We ran r²SCAN+rVV10 on Rb2CuHCl6 (I4/mmm) and found that its volumetric mass density is 3.09 g/cm³, its energy above the convex hull of competing phases is 3 meV atom⁻¹ and its cohesive energy per atom is 2.95 eV per atom.
We ran PBE on B2 Co1 Cr1 (#26) and found that its volumetric mass density is 6.75 g/cm³, its cohesive energy per atom is 5.79 eV per atom and its DOS(EF) is 0.58 per eV per atom.
We ran r2SCAN on Al1 Hf1 Ni1 Pd1 (#129) and found that its volumetric mass density is 10.24 g/cm³, its cohesive energy per atom is 5.41 eV per atom and its DOS(EF) is 0.61 per eV per atom.
We ran r2SCAN on O15 Sn4 Sr1 Ta4 (#164) and found that its volumetric mass density is 6.91 g/cm³, its energy above the convex hull of competing phases is 99 meV atom⁻¹ and its cohesive energy per atom is 6.24 eV per atom.
When cubic Laves phase ThOs2 is calculated with r2SCAN, the volumetric mass density is 17.87 g/cm³, the energy above the convex hull of competing phases is 9 meV atom⁻¹, the cohesive energy per atom is 7.64 eV per atom and the DOS(EF) is 0.77 per eV per atom.
When CsMnF4 (P4/mbm) is calculated with r²SCAN+U+rVV10, the volumetric mass density is 4.39 g/cm³.
We ran r²SCAN+rVV10 on Mn3F8 (C2/m) and found that its volumetric mass density is 3.74 g/cm³, its energy above the convex hull of competing phases is 98 meV atom⁻¹ and its cohesive energy per atom is 4.37 eV per atom.
When K4LiAlS4 (I222) is calculated with PBE, the volumetric mass density is 1.98 g/cm³, the energy above the convex hull of competing phases is -19 meV atom⁻¹ and the cohesive energy per atom is 3.37 eV per atom.
When B2 LiMg (Pm-3m) is calculated with PBEsol, the volumetric mass density is 1.307 g/cm³, the average distance from each atom to its closest neighbor is 2.955 Å, the cell parameter a is 3.412 Å and the average of the 8 shortest interatomic distances from the Mg site is 2.955 Å.
When B3 Na3 O9 Sm2 (#5) is calculated with r2SCAN, the volumetric mass density is 4.61 g/cm³.
When SmTe (Fm-3m) is calculated with PBE, the volumetric mass density is 7.46 g/cm³ and the DOS(EF) is 0.59 per eV per atom. In experiments on it, the density is 6.4391 g/cm³ (NaCl type, powder, 300 K, X-ray diffraction).
When Ge1 Mg1 Sn1 Te3 (#156) is calculated with r²SCAN+rVV10, the volumetric mass density is 5.88 g/cm³, the energy above the convex hull of competing phases is 59 meV atom⁻¹ and the cohesive energy per atom is 3.21 eV per atom.
When Ge2SeBr2 (Pmn21) is calculated with r²SCAN+rVV10, the volumetric mass density is 4.57 g/cm³, the energy above the convex hull of competing phases is 68 meV atom⁻¹ and the cohesive energy per atom is 3.12 eV per atom.
We ran r2SCAN on NaTl2InSe4 (I422) and found that its volumetric mass density is 6.56 g/cm³ and its cohesive energy per atom is 2.69 eV per atom.
We ran r2SCAN on Li1 Rh3 (#44) and found that its volumetric mass density is 9.90 g/cm³, its energy above the convex hull of competing phases is -51 meV atom⁻¹, its cohesive energy per atom is 4.60 eV per atom and its DOS(EF) is 0.80 per eV per atom.
We ran r2SCAN on Cu2 La4 S3 (#164) and found that its volumetric mass density is 5.95 g/cm³, its energy above the convex hull of competing phases is 27 meV atom⁻¹, its cohesive energy per atom is 5.26 eV per atom and its DOS(EF) is 0.60 per eV per atom.
When CrS2 (chromium disulfide) (#227) (+3% biaxial strain in the (001) plane) is calculated with PBEsol, the volumetric mass density is 3.738 g/cm³, the average distance from each atom to its closest neighbor is 2.311 Å, the shortest S–X distance (X in the first shell) is 2.311 Å, the longest S–neighbour distance in the first coordination sphere is 2.336 Å and the strain along the (001) plane normal is -3.260 %.
When La2 Mg1 O6 Re1 (#148) is calculated with r2SCAN, the volumetric mass density is 7.75 g/cm³, the energy above the convex hull of competing phases is 69 meV atom⁻¹ and the cohesive energy per atom is 6.40 eV per atom.
When Ge3 Ni4 P9 (#146) is calculated with r2SCAN, the volumetric mass density is 4.92 g/cm³, the energy above the convex hull of competing phases is 32 meV atom⁻¹, the cohesive energy per atom is 4.09 eV per atom and the DOS(EF) is 0.36 per eV per atom.
We ran PBE on Al1 Ce1 Ge2 Li1 (#156) and found that its volumetric mass density is 4.89 g/cm³, its energy above the convex hull of competing phases is 66 meV atom⁻¹ and its cohesive energy per atom is 3.82 eV per atom.
When Au1 Ge1 Na1 (#44) is calculated with r2SCAN, the volumetric mass density is 8.05 g/cm³, the energy above the convex hull of competing phases is -45 meV atom⁻¹, the cohesive energy per atom is 3.12 eV per atom and the DOS(EF) is 0.26 per eV per atom.
When L12 ZrPt3 (#221) is calculated with r2SCAN, the volumetric mass density is 17.27 g/cm³, the energy above the convex hull of competing phases is 14 meV atom⁻¹, the cohesive energy per atom is 6.79 eV per atom and the DOS(EF) is 0.11 per eV per atom.
We ran PBE on Fe4Rh5Sb (C2/m) and found that its volumetric mass density is 10.05 g/cm³, its energy above the convex hull of competing phases is 53 meV atom⁻¹, its cohesive energy per atom is 5.19 eV per atom and its DOS(EF) is 1.01 per eV per atom.
When Cs3 Fe2 Mn4 Sb6 (#12) is calculated with r2SCAN, the volumetric mass density is 5.21 g/cm³ and the DOS(EF) is 0.577 per eV per atom.
When B2 lithium auride is calculated with PBE, the volumetric mass density is 11.09 g/cm³, the cohesive energy per atom is 2.87 eV per atom and the DOS(EF) is 0.24 per eV per atom.
When Pt3 Si1 Y4 (#26) is calculated with r2SCAN, the volumetric mass density is 9.03 g/cm³, the energy above the convex hull of competing phases is 29 meV atom⁻¹, the cohesive energy per atom is 5.98 eV per atom and the DOS(EF) is 0.67 per eV per atom.
When Ge1 I2 La2 (#166) is calculated with optB86b-vdW, the volumetric mass density is 5.43 g/cm³ and the energy above the convex hull of competing phases is -9 meV atom⁻¹.
We ran PBE on K2Li3InS4 (P42/mcm) and found that its volumetric mass density is 2.47 g/cm³ and its cohesive energy per atom is 3.29 eV per atom.
We ran r2SCAN on CsSn(CO3)F (Cm) and found that its volumetric mass density is 4.02 g/cm³, its energy above the convex hull of competing phases is 63 meV atom⁻¹ and its cohesive energy per atom is 4.88 eV per atom.
When HfTiN2 (P4/nmm) (2 + 2 superlattice) is calculated with PBEsol, the volumetric mass density is 10.07 g/cm³, the average distance from each atom to its closest neighbor is 2.104 Å, the cell parameter a is 3.099 Å, the lattice parameter c is 8.734 Å, the mean bond length at the Hf site for 6-fold coordination is 2.204 Å and the mean bond length at the Ti site for 6-fold coordination is 2.174 Å.
When C1 Cl2 N2 S2 (#13) is calculated with r²SCAN+D4, the volumetric mass density is 2.15 g/cm³ and the energy above the convex hull of competing phases is 225 meV atom⁻¹.
When Br3 Cl2 F3 (#1) is calculated with r²SCAN+rVV10, the volumetric mass density is 3.34 g/cm³, the energy above the convex hull of competing phases is 38 meV atom⁻¹ and the cohesive energy per atom is 1.72 eV per atom.